r2SCAN+rVV10 predicts that a trigonal zirconium ditelluride (0001)/cubic SnF3(111) stack has a minimum distance across the interface d_min of 3.13 Å and a dipole potential step across the interface of -0.46 eV.
r2SCAN+rVV10 gives a fcc platinum(100)/orthorhombic palladium disulfide (001) stack a minimum distance across the interface d_min of 2.21 Å and a dipole potential step across the interface of 1.06 eV.
r2SCAN+rVV10 gives Pnma YFeO3(110) on P3221 SiO2(10-10) a minimum distance across the interface d_min of 1.64 Å.
r2SCAN+rVV10 gives a monoclinic Co2Al9(101)/tetragonal zirconia(101) stack a minimum distance across the interface d_min of 1.80 Å.
r2SCAN+rVV10 gives Pm-3m ScPd3(111) on R-3m Cs2O(0001) a minimum distance across the interface d_min of 3.39 Å and a dipole potential step across the interface of 2.92 eV.
r2SCAN+rVV10 gives a D022 NbGa3(001)/tetragonal Ba3In2O6(001) stack a minimum distance across the interface d_min of 1.84 Å and a dipole potential step across the interface of 1.94 eV.
r2SCAN+rVV10 predicts that Pnma PtSi(100) on Fdd2 Ba3P4(010) has a minimum distance across the interface d_min of 2.20 Å and a dipole potential step across the interface of 1.87 eV.
r2SCAN+rVV10 predicts that a rhombohedral nickel subsulfide (10-11)/tetragonal Si3Ge(110) [diamond structure (100)] stack has a minimum distance across the interface d_min of 2.28 Å and a dipole potential step across the interface of -0.04 eV.
r2SCAN+rVV10 predicts that a WC-type zirconium monotelluride (10-11)/rhombohedral germanium telluride (11-20) stack has a minimum distance across the interface d_min of 2.67 Å and a dipole potential step across the interface of -1.23 eV.
r2SCAN+rVV10 gives I41md NbAs(001) on R3m Sb2TeSe2(0001) a minimum distance across the interface d_min of 2.85 Å.
r2SCAN+rVV10 gives P63/mmc Ti2InN(0001) on P21/c LaTaO4(100), fit 2 a minimum distance across the interface d_min of 1.92 Å and a dipole potential step across the interface of 2.75 eV.
r2SCAN+rVV10 predicts that a cubic carbon(110)/trigonal germanium dioxide (01-11) stack, fit 2 has a minimum distance across the interface d_min of 1.40 Å.
r2SCAN+rVV10 gives a cubic aluminum phosphide (110)/trigonal silica(10-10) stack a minimum distance across the interface d_min of 1.74 Å.
r2SCAN+rVV10 gives an orthorhombic Ta3S2(010)/cubic HfPdSn(110) stack a minimum distance across the interface d_min of 2.37 Å and a dipole potential step across the interface of 0.54 eV.
r2SCAN+rVV10 gives P6/mmm YCu5(10-10) on Amm2 BaTiO3(100) a minimum distance across the interface d_min of 1.96 Å and a dipole potential step across the interface of -0.80 eV.
r2SCAN+rVV10 gives a fcc aluminum(111)/hafnium oxide (011) (Pbca) stack a minimum distance across the interface d_min of 1.85 Å and a dipole potential step across the interface of 0.918 eV.
r2SCAN+rVV10 predicts that a tetragonal Hf3Si2(100)/phase III potassium nitrate (11-20) stack has a minimum distance across the interface d_min of 1.80 Å and a dipole potential step across the interface of -0.13 eV.
r2SCAN+rVV10 predicts that a tetragonal Nb5Ge3(110)/hexagonal magnesium telluride (11-20) stack has a minimum distance across the interface d_min of 2.62 Å and a dipole potential step across the interface of -0.38 eV.
r2SCAN+rVV10 predicts that Im-3m Nb(110) on Fm-3m MnO(100) has a minimum distance across the interface d_min of 2.20 Å and a dipole potential step across the interface of 2.33 eV.
r2SCAN+rVV10 predicts that a monoclinic molybdenum dioxide (010)/tetragonal lead titanate (100) stack has a minimum distance across the interface d_min of 1.83 Å and a dipole potential step across the interface of 0.70 eV.
r2SCAN+rVV10 gives a tetragonal copper dialuminide (101)/rock-salt magnesium oxide (100) stack a minimum distance across the interface d_min of 1.91 Å and a dipole potential step across the interface of 2.39 eV.
r2SCAN+rVV10 predicts that Fm-3m YP(100) on Pnnm OsAs2(101) has a minimum distance across the interface d_min of 2.39 Å and a dipole potential step across the interface of -0.82 eV.
r2SCAN+rVV10 gives P63/mmc Ta3AlC2(0001) on P63/mmc WS2(0001) a minimum distance across the interface d_min of 2.51 Å and a dipole potential step across the interface of 0.40 eV.
r2SCAN+rVV10 gives P63/mmc CuS(0001) on C2/m Zn2V2O7(021) a minimum distance across the interface d_min of 1.94 Å.
r2SCAN+rVV10 predicts that a tantalum nitride (10-11) (P-62m)/orthorhombic scandium(III) sulfide (001) stack has a minimum distance across the interface d_min of 2.09 Å and a dipole potential step across the interface of -0.27 eV.
r2SCAN+rVV10 gives a cubic cobalt disilicide (110)/cubic indium antimonide (110) stack a minimum distance across the interface d_min of 2.51 Å and a dipole potential step across the interface of 0.577 eV.
r2SCAN+rVV10 predicts that a tetragonal yttrium disilicide (101)/rhombohedral bismuth telluride (0001) stack has a minimum distance across the interface d_min of 2.95 Å.
r2SCAN+rVV10 predicts that an antifluorite diiridium phosphide (110)/cubic lanthanum hafnate (110) stack has a minimum distance across the interface d_min of 2.08 Å and a dipole potential step across the interface of 1.86 eV.
r2SCAN+rVV10 predicts that a fcc palladium(111)/orthorhombic Sr2SnS4(010) stack has a minimum distance across the interface d_min of 2.23 Å and a dipole potential step across the interface of 2.21 eV.
r2SCAN+rVV10 gives Cmc21 MoP2(021) on R3m Sb2TeSe2(0001) a minimum distance across the interface d_min of 2.76 Å.
r2SCAN+rVV10 predicts that a trigonal tantalum hemicarbide (10-10)/columbite magnesium niobate (110) stack has a minimum distance across the interface d_min of 2.00 Å and a dipole potential step across the interface of 0.138 eV.
r2SCAN+rVV10 predicts that a cubic gallium arsenide (100)/tetragonal zinc silicon arsenide (100) stack, fit 3 has a closest atomic contact across the interface of 2.39 Å and a potential energy step across the interfacial dipole layer of 0.13 eV.